## LiAuSe (Fddd)
r2SCAN, of the electrons alone, at long wavelengths results
n_max − n_min: 0.052
refraction index: 2.562